First-principles data

[r2SCAN+rVV10] melt-quenched amorphous Ge32Sb27Se41 (remark: a learned potential made the glass): mean Born charge (Ge) = 1.85 e, mean Born charge (Sb) = 1.12 e, mean Born charge (Se) = -2.16 e
[r2SCAN+U] WTiCrO6 (space group P4_2nm), for T = 600 K: frequency below which heat is carried in 100 nm grains (50%) = 97 cm-1, frequency below which heat is carried in 100 nm grains (90%) = 279 cm-1
[ωB97X] Mg2GeSe4 (space group Fd-3m): calculated smallest direct gap = 4.303 eV [expt.: Mg2GeSe4 (orthorhombic, Pnma): band gap = 2.02 eV (single crystal)]
[r2SCAN+rVV10 with HSE06 band edges] Pm-3m BaZrO3(100) on F-43m InAs(110), fit 2: valence offset (film less substrate) = -1.97 eV, conduction offset (film less substrate) = 2.42 eV
[r2SCAN+rVV10] TiRb2I4Cl2 (space group C2/m): energy above hull = 26 meV/atom, cohesive energy = 3.21 eV/atom, density = 4.20 g/cm³, formation energy with spin-orbit coupling = -1.535 eV/atom
[r2SCAN+rVV10] cinnabar-type HgSe: electron effective mass = 0.49 m_e [expt.: HgSe (F-43m): electron mass = 0.03 m_e (density-of-states)]
[r²SCAN] AgMg5 (space group R32): permittivity at 633 nm (ε1) = -36, permittivity at 633 nm (ε2) = 17
[r2SCAN+rVV10] P63/mmc RhTe(10-11) on P21/c As2Se3(010): shortest distance across = 2.34 Å
[r²SCAN] NbTi3N4 (space group R-3m): spread of the superconducting gap over the Fermi surface in r2SCAN, with any correction for spin-orbit coupling = 60 %, London penetration depth without defects in r2SCAN, with any correction for spin-orbit coupling = 73 nm, coherence length without defects in r2SCAN, with any correction for spin-orbit coupling = 92 nm, product of λ and the phonons' mean square energy in r2SCAN, with any correction for spin-orbit coupling = 921 meV², logarithmic mean energy of the phonons that couple in r2SCAN, with any correction for spin-orbit coupling = 33.7 meV
[r²SCAN] Sr3MgPt3 (space group Cmcm): colour CIELAB (L*) = 70, colour CIELAB (a*) = 7, colour CIELAB (b*) = 9, colour CIELAB (C*) = 11
[r²SCAN] Ir6NbTa (space group P4/mmm): interband ε2 (3 eV) = 41, interband ε2 (5 eV) = 14
[r²SCAN] LaCa3Si8 (space group P-4m2): elastic constant (C11) = 110 GPa, elastic constant (C12) = 40.0 GPa, elastic constant (C13) = 39.2 GPa, elastic constant (C33) = 195 GPa, elastic constant (C44) = 48.4 GPa, elastic constant (C66) = 36.9 GPa
[r²SCAN] AlCrV4 (space group C2/m) (remark: metallic, and in good metals electrons carry most of the heat): bulk over shear modulus = 1.54, longitudinal sound speed = 6.22 km/s, transverse sound speed = 3.67 km/s, mean sound speed = 4.07 km/s, Debye temperature = 507 K, minimum lattice thermal conductivity = 1.3 W/(m K)
[HSE] La3GaCrS7 (space group P63): calculated least direct gap = 1.71 eV
[r²SCAN] PuCeSr2O6 (space group P2_1/c): energy above hull = 24 meV/atom, cohesive energy = 6.17 eV/atom, density = 6.88 g/cm³, formation energy with spin-orbit coupling = -3.408 eV/atom
[r²SCAN] Mg4P6N12S(100) surface (space group I-43m), terminated by half a plane of P over 2 Mg: outer atoms move out from slab middle (P) = 0.14 Å
[r²SCAN] Ni5La2B4 (space group C2/m): states at the Fermi level = 0.42 per eV per atom
[r2SCAN+rVV10 shifted to the HSE06 gap] Se2IBr (space group C2/c): calculated onset above band gap = 0.05 eV, onset of direct absorption at 10 per μm = 1.36 eV, efficiency of an ideal solar cell 0.5 μm thick by direct absorption = 31.2 %
[r²SCAN] RbK(BH4)2 (space group R-3m): rms displacement at 298 K (H, c) = 0.226 Å, rms displacement at 298 K (H, perpendicular to c) = 0.220 Å
[r2SCAN+rVV10] Zn2ICl3 (space group Pmm2): energy above hull = 33 meV/atom, cohesive energy = 2.66 eV/atom, density = 3.82 g/cm³, formation energy with spin-orbit coupling = -1.198 eV/atom
[r²SCAN] AgBS2 (space group I-42d), for T = 600 K: lattice thermal conductivity (a) = 1.5 W/(m K), lattice thermal conductivity (b) = 1.5 W/(m K), lattice thermal conductivity (c) = 1.3 W/(m K)
[r²SCAN] Ni2Zr3 (space group Immm): nearest neighbours (Ni–Ni) = 2.40 Å, nearest neighbours (Zr–Ni) = 2.52 Å
[the study of adsorption in HSE06+D4 (starting from r2SCAN+rVV10's structures)] AgCd2AlTe4 (space group I-42m), (101) surface: adsorption energy of CO by HSE06+D4 = -0.34 eV
[r²SCAN] Ca5Au6Si4 (space group Cm): plasma frequency = 2.42 eV, rms Fermi velocity = 3.37 ×10⁵ m/s, resistivity times mean free path = 36.3 ×10⁻¹⁶ Ω m², lowest plasma frequency = 1.22 eV, highest plasma frequency = 3.43 eV, resistivity times mean free path along best axis = 18.5 ×10⁻¹⁶ Ω m²
[r2SCAN+U] MnKP4O12 (space group C2/m): volume = 15 Å³/atom
[r²SCAN] PdRh3Fe2 (space group P4/mmm): mean Bader charge (Fe) = 0.72 e, mean Bader charge (Rh) = -0.43 e, mean Bader charge (Pd) = -0.15 e
[r2SCAN+rVV10] MgSO3·6H2O (space group R3): isochoric specific heat at 298 K = 1.30 J/(g K)
[r2SCAN+U] FeSrSbO5 (space group C2/c): mean on site force constant (Sr) = 118 N/m, mean on site force constant (Fe) = 346 N/m, mean on site force constant (Sb) = 573 N/m, mean on site force constant (O) = 219 N/m
[r²SCAN] Np2NiCsS4 (space group Cmcm): mean Bader basin volume (Cs) = 33.4 Å³, mean Bader basin volume (Ni) = 13.4 Å³, mean Bader basin volume (Np) = 21.2 Å³, mean Bader basin volume (S) = 27.5 Å³
[r²SCAN] Al4FeSr (space group Pmma): magnetic moment = 0.0 μB/atom
[r2SCAN+U] Li2MnCrP2O8 (space group P2_1/m): mean Bader basin volume (Li) = 3.2 Å³, mean Bader basin volume (Mn) = 10.4 Å³, mean Bader basin volume (Cr) = 10.8 Å³, mean Bader basin volume (P) = 2.8 Å³, mean Bader basin volume (O) = 14.6 Å³
[r²SCAN] Mn2DySi2 (space group I4/mmm): unscreened plasma energy of free electrons = 3.33 eV, least unscreened plasma energy over polarisations = 3.18 eV, lowest plasmon = 17.23 eV, sunlight absorbed by an opaque piece = 48 %, daylight through a 10 nm film = 28 %, width of hyperbolic range = 0.00 eV